DFT results

r²SCAN run on Ta₂MoSi₆ in No. 21 finished: unscreened free-carrier plasma energy ħω_p = 2.77 eV, unscreened plasma energy (minimum over polarisation directions) = 2.09 eV, ħω of the lowest plasmon = 21.24 eV, solar-weighted absorptance of an optically thick sample = 51 %, daylight transmission at 10 nm thickness = 18 %, hyperbolic window width = 0.00 eV
r²SCAN run on SrHf2S4 in Cmcm finished: unscreened free-carrier plasma energy ħω_p = 2.09 eV, unscreened plasma energy (minimum over polarisation directions) = 1.17 eV, ħω of the lowest plasmon = 18.65 eV, solar-weighted absorptance of an optically thick sample = 65 %, daylight transmission at 10 nm thickness = 59 %, hyperbolic window width = 0.71 eV
r²SCAN run on SrAu2Ga2 in P4/nmm finished: unscreened free-carrier plasma energy ħω_p = 5.23 eV, unscreened plasma energy (minimum over polarisation directions) = 3.75 eV, ħω of the lowest plasmon = 11.73 eV, plasmonic figure of merit −ε′/ε″ at 633 nm = 0.73, solar-weighted absorptance of an optically thick sample = 30 %, daylight transmission at 10 nm thickness = 26 %
r²SCAN run on TaPtSi in No. 189 finished: unscreened free-carrier plasma energy ħω_p = 2.60 eV, unscreened plasma energy (minimum over polarisation directions) = 2.44 eV, ħω of the lowest plasmon = 22.52 eV, solar-weighted absorptance of an optically thick sample = 49 %, daylight transmission at 10 nm thickness = 26 %, hyperbolic window width = 0.00 eV
r²SCAN run on Ti3Ni in Cmcm finished: unscreened free-carrier plasma energy ħω_p = 2.90 eV, unscreened plasma energy (minimum over polarisation directions) = 2.36 eV, ħω of the lowest plasmon = 15.53 eV, plasmonic figure of merit −ε′/ε″ at 633 nm = 0.07, solar-weighted absorptance of an optically thick sample = 40 %, daylight transmission at 10 nm thickness = 21 %
r²SCAN run on Sr2PtAgN in P4/mmm finished: unscreened free-carrier plasma energy ħω_p = 4.00 eV, unscreened plasma energy (minimum over polarisation directions) = 3.23 eV, ħω of the lowest plasmon = 11.67 eV, plasmonic figure of merit −ε′/ε″ at 633 nm = 0.15, solar-weighted absorptance of an optically thick sample = 50 %
r²SCAN run on Sc₂CuAg₃ in No. 99 finished: unscreened free-carrier plasma energy ħω_p = 4.16 eV, unscreened plasma energy (minimum over polarisation directions) = 3.56 eV, ħω of the lowest plasmon = 10.69 eV, solar-weighted absorptance of an optically thick sample = 49 %, daylight transmission at 10 nm thickness = 25 %, hyperbolic window width = 0.00 eV
r²SCAN run on ZrPt₅ in No. 65 finished: unscreened free-carrier plasma energy ħω_p = 4.70 eV, unscreened plasma energy (minimum over polarisation directions) = 3.96 eV, ħω of the lowest plasmon = 12.60 eV, solar-weighted absorptance of an optically thick sample = 39 %, daylight transmission at 10 nm thickness = 15 %, hyperbolic window width = 0.00 eV